r2SCAN run on Na2SrZnSb2 (Pmc2_1, #26) finished: unit cell volume = 335.6 Å³, number of formula units Z = 2